[HSE] AuPb4Rb3 in Pmmn, orthorhombic: calculated least direct gap = 0.88 eV
[r2SCAN+U] CaMg6NiO8 in P4/mmm, tetragonal, for T = 600 K: frequency below which heat is carried (50%) = 94 cm-1, frequency below which heat is carried (90%) = 295 cm-1
[r2SCAN with HSE06 band edges] AlVO4 in P-1, O vacancy, site 2i at 0.16 0.37 0.67 (remark: further charges may be stable): zero phonon line (electron capture at charge +2) = 2.61 eV, relaxation energy (electron capture at charge +2) = 0.91 eV, mean phonon energy (electron capture at charge +2) = 77 meV, lower bound on the Huang Rhys factor (electron capture at charge +2) = 11.9, classical barrier to nonradiative capture (electron capture at charge +2) = 0.79 eV, emission peak if radiative (electron capture at charge +2) = 1.70 eV
[r²SCAN] MgO8Sb2Ti in Cmm2, orthorhombic: calculated least direct gap = 2.34 eV